First-principles data

Q: What does DFT (r2SCAN) give for Ca2Au3Zn5 [P-4m2]?
A: The g(E_F) is 0.37 per eV per atom.

Task: estimate the DFT (r2SCAN) result for YAgOS [Pcca].
Answer: electric field gradient (EFG) V_zz at silver nuclei -12.7 ×10²¹ V/m², η of the EFG at Ag 0.55, electric field gradient (EFG) V_zz at yttrium nuclei 7.90 ×10²¹ V/m², η of the EFG at Y 0.09, electric field gradient (EFG) V_zz at oxygen nuclei 0.92 ×10²¹ V/m² and η of the EFG at O 0.87

Task: estimate the r²SCAN+rVV10 result for Ba6PdSe5 [C2/m].
Answer: Ba 5p orbital occupancy per atom 6.0, barycentre of the filled part of the Ba 5p band referenced to the valence band edge E_v -12.62 eV, Pd 4d orbital occupancy per atom 9.8, barycentre of the filled part of the Pd 4d band referenced to the valence band edge E_v -1.11 eV, Se 4p orbital occupancy per atom 5.5 and barycentre of the filled part of the Se 4p band referenced to the valence band edge E_v -1.56 eV

Q: What does DFT (r2SCAN) give for the (201) facet of Pr2Pd2In [P4/mbm] (top layer Pd, then Pr)?
A: The mean in-plane tensile surface stress is 0.9 N/m.

Task: estimate the r²SCAN+rVV10 result for C10H10FeN4O10 [P-1] (at 3 GPa).
Answer: average electron effective mass 2.63 m₀

Q: What does r²SCAN+rVV10 give for the (110) surface of Rb2HgSnTe4 [I-42m]?
A: The surface energy σ is 0.30 J m-2.

Task: estimate the DFT (r2SCAN) result for CsMgScF6 [Imma].
Answer: hole effective mass along c 16 m₀, hole mass along the a-axis 19 m₀ and m_h* (∥ b) 32 m₀

Task: estimate the DFT (r2SCAN) result for La2Ni3IrAs4 [P-4m2].
Answer: magnetic moment on the iridium atom 0.40 μ_B

Task: estimate the DFT (PBEsol) result for Ga6P2AsSb3 [P3m1] (+3.6% uniaxial strain along [0001], other dimensions held).
Answer: lowest q = 0 optical phonon frequency ν_opt (minus sign if imaginary) 32.83 cm-1

Q: What does DFT (r2SCAN) give for Ca3MgPSbI2 [Pm] (on the lattice of Ca3MgPAsI2)?
A: The lowest q = 0 optical phonon frequency ν_opt (minus sign if imaginary) is 46.56 cm-1.

Task: estimate the DFT (r2SCAN) result for VGaF3 [Pm-3m] (-2% biaxial strain in the (001) plane).
Answer: average volume per atom 13.5 A^3/atom

Task: estimate the MS-PBEl result for Nb3CrC3 [R3m].
Answer: theoretical energy band gap 0.00 eV

Task: estimate the DFT (r2SCAN) result for Sc4RhPt3 [P4/mmm] (remark: metallic, and in good metals electrons carry most of the heat).
Answer: bulk modulus divided by modulus of rigidity 3.75, v_l 4.45 km/s, v_t 1.97 km/s, mean sound velocity v_m 2.23 km/s, T_Debye 256 K and lower limit of lattice thermal conductivity 0.69 W/m-K

Q: What does DFT (r2SCAN) give for KBaSbO4 [I4mm]?
A: The conduction-band density-of-states effective mass is 0.56 m₀, the N_c at 300 K is 1.1e+19 cm⁻³, the spacing of the two lowest CBs is 2.31 eV, the hole effective mass is 3.4 m₀, the hole density-of-states effective mass is 5.0 m₀ and the effective DOS N_v (T = 300 K) is 2.8e+20 cm⁻³.

Q: What does DFT (r2SCAN) give for HfIrPdZn [I-4m2]?
A: The magnitude of the Pd quadrupole coupling constant is 68.7 MHz, the frequency of the uppermost Pd NQR line is 20.6 MHz, the electric field gradient (EFG) V_zz at zinc nuclei is -0.77 ×10²¹ V/m², the η of the EFG at Zn is 0.00, the magnitude of the Zn quadrupole coupling constant is 2.28 MHz and the frequency of the uppermost Zn NQR line is 0.685 MHz.

Task: estimate the r²SCAN+rVV10 and r²SCAN result for Ag2Ga2Te3Se [C2].
Answer: electron Fröhlich parameter α_e 0.150, stabilisation energy of the electron polaron 3.5 meV, effective mass of the electron polaron 0.087 m₀, hole Fröhlich parameter α_h 0.275, E_bind of the hole polaron 6.5 meV and ⟨ħω_LO⟩ 24 meV

Task: estimate the r²SCAN+rVV10 with HSE06 band edges result for niobium on the tungsten site in 3R-tungsten(IV) selenide (in the growth that favours it most).
Answer: defect formation energy E^f for a mid-gap Fermi level -0.45 eV

Q: What does DFT (r2SCAN) give for Na migration by the interstitial mechanism in Al2O3 (corundum, charge +1) (remark: this method missed its lab check)?
A: The diffusion barrier in the (0 0 1) plane is 2.71 eV.

Q: What does HSEsol give for LaAuBi [P63/mmc]?
A: The theoretical gap between the highest occupied and lowest unoccupied levels is 0.000 eV.

Task: estimate the DFT (r2SCAN) result for Y5HfP6 [C2/m].
Answer: interband contribution to ε_2 at 0.5 eV 3.2, interband contribution to ε_2 at 0.75 eV 0.89, interband contribution to ε_2 at 1 eV 0.45, interband contribution to ε_2 at 1.25 eV 2.9, interband contribution to ε_2 at 1.5 eV 7.1 and interband contribution to ε_2 at 2 eV 9.6

Task: estimate the DFT (r2SCAN) result for PdHfF6 [P-31c].
Answer: maximum sphere-projected spin moment 1.47 μ_B

Task: estimate the DFT (r2SCAN) result for Zr3Ir2CuZnAl2 [Amm2].
Answer: formation energy from the elements -0.77 eV per atom

Q: What does DFT (r2SCAN) give for SrBi2IrO6 [P21/c]?
A: The total magnetic moment per atom is 0.00 Bohr magnetons per atom.

Q: What does r²SCAN+rVV10 shifted to the HSE06 gap give for Rb3PrNd2S6 [C2/m]?
A: The refractive index at 589 nm normal to the ab plane is 2.18, the refractive index along the a axis at 589 nm is 2.31 and the refractive index n_b at 589 nm is 2.31.